| Compound | Symmetry | System | Method | Remark | Result |
|---|---|---|---|---|---|
| cubic CaVO3 | - | - | SCAN | doubtful | maximum local spin moment 0.956 μ_B |
| Hg2CdS3 | Cc | neutral S vacancy, site 4a at 0.38 0.25 0.62, S-rich | r²SCAN+rVV10 | - | unrelaxed defect formation energy 2.14 eV; change in total magnetic moment 0.0 μ_B |
| MgS0.9375Se0.0625/In0.4375Al0.5625P on GaAs(110) | - | - | HSE06 with spin–orbit coupling | - | barrier height for holes going from MgS0.9375Se0.0625 to In0.4375Al0.5625P -1.785 eV; computed band gap of MgS0.9375Se0.0625 4.340 eV; computed band gap of In0.4375Al0.5625P 2.196 eV |
| SrHo2Te4 | P2/m | - | HSE | 4f levels left out | computed E_g 1.26 eV |
| Ca4Cr7Al51 | P-3m1 | - | r²SCAN | - | bulk modulus B_0 81 GPa |
| NaTi2O4 | Fd-3m | - | WC | - | D(E) averaged from about 0.4 eV below to about 0.4 eV above E_F 0.340 states/eV per atom; structural energy difference relative to the Pnma form 28.62 meV/atom |
| Sc2CSb | R-3m | - | r²SCAN | - | absorption cross section per particle volume (C_abs/V) for a small sphere immersed in water, 400 to 700 nm 19 μm²/μm³; absorption cross section per particle volume (C_abs/V) for a small sphere immersed in water, 700 to 1350 nm 4.1 μm²/μm³ |
| PdAu6In | P-6m2 | - | r²SCAN | - | imaginary part of the dielectric constant due to interband transitions at 0.5 eV 57; imaginary part of the dielectric constant due to interband transitions at 0.75 eV 38; imaginary part of the dielectric constant due to interband transitions at 1 eV 28; imaginary part of the dielectric constant due to interband transitions at 1.25 eV 31; imaginary part of the dielectric constant due to interband transitions at 1.5 eV 22; imaginary part of the dielectric constant due to interband transitions at 2 eV 12 |
| Mn2Ga2S5 | P-3m1 | - | r²SCAN+SOC | not the ground state | maximum local spin moment 4.435 μ_B; max. abs. orbital moment on a single atom 0.001 μ_B |
| amorphous SiO2/predominantly crystalline HfO2 with an oxide layer of 50% lanthanum and 50% yttrium | - | - | r²SCAN with HSE06's opening | a learned potential made the glass | computed band gap E_g of the slab 4.976 eV |
| Sr7In3O2 | Cmmm | - | r²SCAN | - | elastic tensor component C44 33.6 GPa; elastic tensor component C55 34.9 GPa; elastic tensor component C66 34.1 GPa |
| FeB-type ZrGe | - | - | r²SCAN | - | pressure coefficient of the highest-frequency mode 3.7 cm-1/GPa; mode Grüneisen parameter of the highest-frequency phonon 1.90; lowest mode Grüneisen parameter γ_i, excluding modes below 50 cm-1 1.2; K_0 132 GPa |
| Fr2CoS2 | Ibam | - | r²SCAN+rVV10 | - | Co spin moment magnitude (with SOC) 2.27 μ_B |
| CdZn5O6 | Cm | neutral Va_Zn defect (site 2 of 5), 24-atom cell | GGA-PBEsol | doubtful: the moment doesn't fit the electron count, so bands are partly filled on this k-mesh | net spin magnetisation per cell 1.681 μ_B; maximum local spin moment 0.298 μ_B |
| Ca9Sn3O2 | P-3m1 | Sr_Ca defect (14-fold site), 1 in 18 | PBEsol+D3(BJ) | - | computed highest occupied to lowest unoccupied eigenvalue gap 0.046 eV |
| DyAuGe | P63mc | holes | r²SCAN with spin–orbit coupling | The undoped crystal's own electrons and holes change the coefficient by 10 μV/K or more up to 10²⁰ per cm³ at 300 K, up to 10²⁰ at 600 K and up to 10²⁰ at 900 K, and the second set's often at heavier doping and lower temperature too. Those values, of which some even have their sign reversed, hang on the overlap, and on giving electrons and holes the same relaxation time. r2SCAN can close a real gap. In the DFT code and without spin-orbit coupling, HSE06 gives these bands no gap | (S²σ/τ)_max at room temperature 1.6 ×10¹⁰ W/(m K² s); (S²σ/τ)_max at T = 600 K 6.6 ×10¹⁰ W/(m K² s); (S²σ/τ)_max at T = 900 K 14 ×10¹⁰ W/(m K² s) |